Simulation summary

r2SCAN meta-GGA run on Y6CoBi2 [P-62m] finished: unit cell volume = 250.6 Å³, number of formula units Z = 1, volume per atom = 27.85 Å³
r2SCAN meta-GGA run on ThCu2Ge2 [P4/nmm] finished: unit cell volume (Z = 2) = 175.7 Å³
PET-MAD-S 1.6 (machine-learned potential) run on RbNa2P [Pmmn] finished: unit cell volume = 235.2 Å³, number of formula units Z = 2
r2SCAN+rVV10 run on CeNiSi2 [Cmcm] finished: unit cell volume = 269.6 Å³, number of atoms in the cell = 16, volume per atom = 16.85 Å³
HSEsol run on Sr3Pb2Ti6SnO18 [Amm2] finished: unit cell volume (Z = 2) = 722.4 Å³
PET-OMat-S+D3(BJ) (machine-learned potential) run on CdI2-type hafnium disulfide finished: unit cell volume = 64.49 Å³, number of formula units Z = 1
DFT (PBE) run on Pb2CdF6 [P21/c] finished: unit cell volume = 307.3 Å³, number of atoms in the cell = 18, volume per atom = 17.07 Å³
DFT (PBE) run on Cr3ReSi4 [R3] (remark: doubtful) finished: unit cell volume (hexagonal axes, Z = 3) = 303.4 Å³
DFT (PBE) run on TiTaO4 [Cmc21] finished: unit cell volume (Z = 4) = 305.2 Å³
r2SCAN meta-GGA run on GaInSb2 [P3m1] finished: unit cell volume (8 atoms) = 256.6 Å³
r2SCAN+rVV10 run on CuAu-ordered copper aluminum diselenide [P-4m2] finished: unit cell volume = 85.24 Å³, number of formula units Z = 1
r2SCAN meta-GGA run on Ba2Cu2NpS5 [C2/m] finished: unit cell volume = 467.2 Å³, number of formula units Z = 2